DFT results

HSE06 with spin–orbit coupling run on Ba2Bi2O5 [P4/mmm], electrons finished: maximum PF/τ at 300 K = 5.3 ×10¹⁰ W/(m K² s), maximum PF/τ at 600 K = 17 ×10¹⁰ W/(m K² s), maximum PF/τ at 900 K = 28 ×10¹⁰ W/(m K² s)
HSE06 with spin–orbit coupling run on β-HfNBr [R-3m], holes finished: maximum PF/τ at 300 K = 5.0 ×10¹⁰ W/(m K² s), maximum PF/τ at 600 K = 12 ×10¹⁰ W/(m K² s), maximum PF/τ at 900 K = 18 ×10¹⁰ W/(m K² s)
r2SCAN with spin–orbit coupling run on stannous telluride [Pnma, orthorhombic], n-type conduction (remark: The undoped crystal's own electrons and holes change the coefficient by 10 μV/K or more up to 10¹⁸ per cm³ at 300 K, up to 10¹⁹ at 600 K and up to 10¹⁹ at 900 K, and the second set's often at heavier doping and lower temperature too. Those values hang on the gap, and on giving electrons and holes the same relaxation time. r2SCAN usually makes a gap too narrow. HSE06 gives these bands a gap of 0.37 eV) finished: maximum PF/τ at 600 K = 32 ×10¹⁰ W/(m K² s), maximum PF/τ at 900 K = 57 ×10¹⁰ W/(m K² s)
r2SCAN with spin–orbit coupling run on GaSnF4 [C2/m, monoclinic], n-type conduction finished: maximum PF/τ at 300 K = 10 ×10¹⁰ W/(m K² s), maximum PF/τ at 600 K = 26 ×10¹⁰ W/(m K² s), maximum PF/τ at 900 K = 41 ×10¹⁰ W/(m K² s)
r2SCAN with spin–orbit coupling run on BiCuOTe [P4/nmm], holes (remark: The undoped crystal's own electrons and holes change the coefficient by 10 μV/K or more up to 10²⁰ per cm³ at 300 K, up to 10²⁰ at 600 K and up to 10²¹ at 900 K, and the second set's often at heavier doping and lower temperature too. Those values, of which some even have their sign reversed, hang on the overlap, and on giving electrons and holes the same relaxation time. r2SCAN can close a real gap. HSE06 gives these bands a gap of 0.20 eV) finished: maximum PF/τ at 300 K = 25 ×10¹⁰ W/(m K² s), maximum PF/τ at 600 K = 45 ×10¹⁰ W/(m K² s), maximum PF/τ at 900 K = 47 ×10¹⁰ W/(m K² s)
r2SCAN with spin–orbit coupling run on Ba3P14 [P21/c, monoclinic], hole-type charge carriers finished: maximum PF/τ at 300 K = 7.7 ×10¹⁰ W/(m K² s), maximum PF/τ at 600 K = 11 ×10¹⁰ W/(m K² s), maximum PF/τ at 900 K = 12 ×10¹⁰ W/(m K² s)
r2SCAN with spin–orbit coupling run on HfAuIn [F-43m, cubic], hole-type charge carriers (remark: The undoped crystal's own electrons and holes change the coefficient by 10 μV/K or more up to 10¹⁹ per cm³ at 600 K and up to 10²⁰ at 900 K, and the second set's often at heavier doping and lower temperature too. Those values, of which some even have their sign reversed, hang on the gap, and on giving electrons and holes the same relaxation time. HSE06 gives these bands a gap of 0.51 eV) finished: maximum PF/τ at 300 K = 9.3 ×10¹⁰ W/(m K² s), maximum PF/τ at 600 K = 24 ×10¹⁰ W/(m K² s), maximum PF/τ at 900 K = 41 ×10¹⁰ W/(m K² s)
HSE06 with spin–orbit coupling run on BaZrN2 [P4/nmm], holes finished: max. power factor/τ (Seebeck magnitude ≥ 100 μV/K, T = 300 K) = 20 ×10¹⁰ W/(m K² s)
HSE06 with spin–orbit coupling run on Ca3Ga2N4 [C2/c, monoclinic], hole-type charge carriers finished: max. power factor/τ (Seebeck magnitude ≥ 100 μV/K, T = 600 K) = 15 ×10¹⁰ W/(m K² s)
r2SCAN with spin–orbit coupling run on SrCa2BN3 [P4/mmm], holes (remark: The undoped crystal's own electrons and holes change the coefficient by 10 μV/K or more up to 10¹⁹ per cm³ at 600 K and up to 10¹⁹ at 900 K, and the second set's often at heavier doping and lower temperature too. Those values, of which some even have their sign reversed, hang on the gap, and on giving electrons and holes the same relaxation time. r2SCAN usually makes a gap too narrow. HSE06 gives these bands a gap of 0.87 eV) finished: maximum PF/τ at 300 K = 11 ×10¹⁰ W/(m K² s), maximum PF/τ at 600 K = 25 ×10¹⁰ W/(m K² s), maximum PF/τ at 900 K = 37 ×10¹⁰ W/(m K² s)
HSE06 with spin–orbit coupling run on InAlAs2 [R3m, rhombohedral], n-type conduction finished: max. power factor/τ (Seebeck magnitude ≥ 100 μV/K, T = 300 K) = 1.1 ×10¹⁰ W/(m K² s), max. power factor/τ (Seebeck magnitude ≥ 100 μV/K, T = 600 K) = 18 ×10¹⁰ W/(m K² s)
r2SCAN with spin–orbit coupling run on SnGeS3 [P21/c, monoclinic], n-type conduction finished: maximum PF/τ at 300 K = 13 ×10¹⁰ W/(m K² s), maximum PF/τ at 600 K = 32 ×10¹⁰ W/(m K² s), maximum PF/τ at 900 K = 46 ×10¹⁰ W/(m K² s)
r2SCAN with spin–orbit coupling run on brookite titanium(IV) oxide, hole-type charge carriers finished: maximum PF/τ at 300 K = 14 ×10¹⁰ W/(m K² s), maximum PF/τ at 600 K = 32 ×10¹⁰ W/(m K² s), maximum PF/τ at 900 K = 43 ×10¹⁰ W/(m K² s)
HSE06 with spin–orbit coupling run on Sr2BN2Cl [Pnma, orthorhombic], hole-type charge carriers finished: maximum PF/τ at 300 K = 13 ×10¹⁰ W/(m K² s)
r2SCAN with spin–orbit coupling run on HgZn3O4 [Pmn21, orthorhombic], hole-type charge carriers (remark: The undoped crystal's own electrons and holes change the coefficient by 10 μV/K or more up to 10¹⁹ per cm³ at 300 K, up to 10²⁰ at 600 K and up to 10²⁰ at 900 K, and the second set's often at heavier doping and lower temperature too. Those values, of which some even have their sign reversed, hang on the gap, and on giving electrons and holes the same relaxation time. r2SCAN usually makes a gap too narrow. HSE06 gives these bands a gap of 1.22 eV) finished: max. power factor/τ (Seebeck magnitude ≥ 100 μV/K, T = 300 K) = 10 ×10¹⁰ W/(m K² s)
r2SCAN with spin–orbit coupling run on Sr2ZnO3 [Pnma, orthorhombic], n-type conduction finished: maximum PF/τ at 300 K = 2.4 ×10¹⁰ W/(m K² s), maximum PF/τ at 600 K = 6.8 ×10¹⁰ W/(m K² s), maximum PF/τ at 900 K = 12 ×10¹⁰ W/(m K² s)